r2SCAN+rVV10 with HSE06 band edges gives As vacancy in Al4Sb3As (P-43m) (in the growth that favours it most) (remark: further charges may be stable) a midgap formation energy of 3.22 eV.
r2SCAN with HSE06 band edges predicts that a fluorine-for-sulfur substitution (F<sub>S</sub>) in Cu<sub>2</sub>HgSiSe<sub>2</sub>S<sub>2</sub> (Fmm2, No. 42) (optimal growth conditions for forming the defect) has a midgap formation energy of 0.93 eV.
r2SCAN with HSE06 band edges predicts that a molybdenum interstitial (Mo<sub>i</sub>) in alpha-gallium nitride (optimal growth conditions for forming the defect) (remark: further charges may be stable) has a midgap formation energy of 7.66 eV.
r2SCAN+rVV10 with HSE06 band edges gives Br on S's site in TlGeS2 (Pnma) (site 4c at 0.01 0.25 0.92, in the growth that favours it most) a midgap formation energy of 0.55 eV.
r2SCAN with HSE06 band edges gives a germanium-for-arsenic substitution (Ge<sub>As</sub>) in zinc diarsenide (ZnAs<sub>2</sub>) (P2<sub>1</sub>/c, No. 14) (4e site, x = 0.39, y = 0.58, z = 0.72, in the growth limit that most favours the defect) a midgap formation energy of 0.68 eV.
r2SCAN with HSE06 band edges gives F on O's site in Hf2ON2 (P1) (site 1a at 0.56 0.03 0.78, in the growth that favours it most) (remark: further charges may be stable) a midgap formation energy of 0.09 eV.
r2SCAN with HSE06 band edges gives a chlorine-for-oxygen substitution (Cl<sub>O</sub>) in monoclinic bismuth titanate (at (0.22, 0.3, 0.19) on Wyckoff site 2a, growth optimized to form this defect) (remark: further charges may be stable) a midgap formation energy of 1.08 eV.
r2SCAN with HSE06 band edges predicts that a nitrogen-for-sulfur substitution (N<sub>S</sub>) in Nd<sub>10</sub>S<sub>19</sub> (P4<sub>2</sub>/n, No. 86) (at (0.08, 0.61, 0.75), Wyckoff 8g, synthesis conditions most conducive to this defect) has a midgap formation energy of 2.96 eV.
r2SCAN with HSE06 band edges gives the oxygen vacancy (V<sub>O</sub>) in potassium hexahydroxoplumbate(IV) (K<sub>2</sub>Pb(OH)<sub>6</sub>) (R-3, No. 148) (chemical potentials set by the host's decomposition products) (remark: further charges may be stable) a midgap formation energy of 0.77 eV.
r2SCAN with HSE06 band edges predicts that a sulfur-for-oxygen substitution (S<sub>O</sub>) in silver cobalt oxide (AgCoO<sub>2</sub>) (P6<sub>3</sub>/mmc, No. 194) (4f (1/3, 2/3, z) with z = 0.16, growth limit where the defect's ΔH<sub>f</sub> is lowest) has a midgap formation energy of 3.55 eV.
r2SCAN with HSE06 band edges predicts that a zirconium-for-yttrium substitution (Zr<sub>Y</sub>) in YWN<sub>3</sub> (C2/c, No. 15) (4e site, x = 0, y = 0.09, z = 0.25, in the growth limit that most favours the defect) has a midgap formation energy of -0.05 eV.
r2SCAN+rVV10 with HSE06 band edges predicts that Sn on In's site in In2AlSb3 (I-4m2) (in the growth that favours it most) has a midgap formation energy of 0.27 eV.
r2SCAN with HSE06 band edges predicts that a nitrogen-for-oxygen substitution (N<sub>O</sub>) in ilmenite lithium niobate (optimal growth conditions for forming the defect) (remark: further charges may be stable) has a midgap formation energy of 2.37 eV.
r2SCAN with HSE06 band edges predicts that a lithium-for-magnesium substitution (Li<sub>Mg</sub>) in anti-bixbyite magnesium nitride (optimal growth conditions for forming the defect) (remark: further charges may be stable) has a midgap formation energy of 1.42 eV.
r2SCAN+rVV10 with HSE06 band edges predicts that Br on Cl's site in C14H14Cl2N4Zn (P21) (site 2a at 0.39 0.02 0.13, in equilibrium with the phases into which the crystal would decompose) has a midgap formation energy of 0.17 eV.
r2SCAN with HSE06 band edges predicts that a tin-for-indium substitution (Sn<sub>In</sub>) in indium antimonate (InSbO<sub>4</sub>) (P2<sub>1</sub>/c, No. 14) (optimal growth conditions for forming the defect) has a midgap formation energy of -1.33 eV.
r2SCAN with HSE06 band edges gives a magnesium-on-gallium antisite defect (Mg<sub>Ga</sub>) in Ba<sub>2</sub>MgGa<sub>2</sub>P<sub>4</sub> (C2/m, No. 12) (optimal growth conditions for forming the defect) a midgap formation energy of -0.05 eV.
r2SCAN with HSE06 band edges gives a rhenium-for-silicon substitution (Re<sub>Si</sub>) in beta-silicon carbide (optimal growth conditions for forming the defect) a midgap formation energy of 3.54 eV.
r2SCAN with HSE06 band edges predicts that the sulfur vacancy (V<sub>S</sub>) in germanium disulfide (GeS<sub>2</sub>) (I-42d, No. 122) (optimal growth conditions for forming the defect) has a midgap formation energy of 0.98 eV.
r2SCAN+rVV10 with HSE06 band edges predicts that an antimony interstitial (Sb<sub>i</sub>) in 2H-gallium antimonide (optimal growth conditions for forming the defect) has a midgap formation energy of 3.06 eV.
r2SCAN with HSE06 band edges gives a neodymium-for-magnesium substitution (Nd<sub>Mg</sub>) in wurtzite-derived Mg<sub>2</sub>PN<sub>3</sub> (optimal growth conditions for forming the defect) a midgap formation energy of 2.38 eV.
r2SCAN with HSE06 band edges predicts that a germanium-for-tin substitution (Ge<sub>Sn</sub>) in rutile tin dioxide (P4<sub>2</sub>/mnm, No. 136) (optimal growth conditions for forming the defect) has a midgap formation energy of 0.42 eV.
r2SCAN with HSE06 band edges gives an oxygen interstitial (O<sub>i</sub>) in Ag<sub>2</sub>VO<sub>2</sub>(AsO<sub>4</sub>) (P-1, No. 2) (optimal growth conditions for forming the defect) a midgap formation energy of 2.38 eV.
r2SCAN with HSE06 band edges gives the nitrogen vacancy (V<sub>N</sub>) in Hf<sub>2</sub>N<sub>2</sub>Se (P6<sub>3</sub>/mmc, No. 194) (optimal growth conditions for forming the defect) (remark: further charges may be stable) a midgap formation energy of 0.11 eV.